| compound | space group | method | result |
|---|---|---|---|
| RhGe4 | P3121 | r2SCAN | plasma frequency along the a axis 2.0 eV; Drude plasma energy ħω_p in the c direction 3.0 eV |
| CaCu4In | F-43m | r2SCAN | Drude plasma energy 5.1 eV; square root of the mean-square Fermi velocity 0.57 ×10⁶ m/s; density of states at the Fermi level for both spins 0.49 per eV per atom; electron–phonon coupling constant λ 0.35; transport EPC parameter 0.34; energy below which phonons contribute 50% of the transport coupling constant λ_tr 14 meV |
| C40 Ge₂Ta | - | r2SCAN | Drude plasma energy 3.9 eV; square root of the mean-square Fermi velocity 0.47 ×10⁶ m/s; density of states at the Fermi level for both spins 0.42 per eV per atom; electron–phonon coupling constant λ 0.61; transport EPC parameter 0.59; energy below which phonons contribute 50% of the transport coupling constant λ_tr 16 meV |
| ε-Cu3Sn | Pmmn | PBEsol+SOC | plasma frequency along the a axis 7.6 eV; ω_p (E ∥ b) 7.3 eV; Drude plasma energy ħω_p in the c direction 7.1 eV |
| D022 Ga₃Hf | I4/mmm | r2SCAN | Drude plasma energy 5.6 eV; square root of the mean-square Fermi velocity 0.91 ×10⁶ m/s; ω_log 14 meV; Allen–Dynes root-mean-square phonon frequency ω_2 17 meV; λ⟨(ħω)²⟩ 81 meV²; λ-weighted median phonon energy 15 meV |
| D019 MoRh₃ | P6₃/mmc | r2SCAN | Drude plasma energy 4.9 eV; square root of the mean-square Fermi velocity 0.39 ×10⁶ m/s; ω_log 21 meV; Allen–Dynes root-mean-square phonon frequency ω_2 22 meV; λ⟨(ħω)²⟩ 230 meV²; λ-weighted median phonon energy 22 meV |
| HfIrRhZn | F-43m | r2SCAN | Drude plasma energy 2.7 eV; square root of the mean-square Fermi velocity 0.66 ×10⁶ m/s; ω_log 14 meV; Allen–Dynes root-mean-square phonon frequency ω_2 16 meV; λ⟨(ħω)²⟩ 16 meV²; λ-weighted median phonon energy 14 meV |
| AlCu | C2/m | r2SCAN | Drude plasma energy 6.5 eV; square root of the mean-square Fermi velocity 0.96 ×10⁶ m/s; density of states at the Fermi level for both spins 0.23 per eV per atom; electron–phonon coupling constant λ 0.24; transport EPC parameter 0.27; energy below which phonons contribute 50% of the transport coupling constant λ_tr 17 meV |
| B₂Ir₂Zn | I4/mmm | r2SCAN | Drude plasma energy 2.9 eV; square root of the mean-square Fermi velocity 0.54 ×10⁶ m/s; density of states at the Fermi level for both spins 0.12 per eV per atom; electron–phonon coupling constant λ 0.11; transport EPC parameter 0.09; energy below which phonons contribute 50% of the transport coupling constant λ_tr 16 meV |
| CaRh2 | Fd-3m | r2SCAN | Drude plasma energy 4.8 eV; square root of the mean-square Fermi velocity 0.36 ×10⁶ m/s; ω_log 11 meV; Allen–Dynes root-mean-square phonon frequency ω_2 12 meV; λ⟨(ħω)²⟩ 260 meV²; λ-weighted median phonon energy 10 meV |
| B₃Ge₂Ni₈ | Pmmn | PBEsol | Drude plasma energy 2.8 eV; square root of the mean-square Fermi velocity 0.35 ×10⁶ m/s; ω_log 21 meV; Allen–Dynes root-mean-square phonon frequency ω_2 32 meV; λ⟨(ħω)²⟩ 160 meV²; λ-weighted median phonon energy 20 meV |
| Au₃Ge₄Sr₂Zn | P-4m2 | PBEsol+SOC | plasma frequency along the a axis 4.9 eV; Drude plasma energy ħω_p in the c direction 3.1 eV |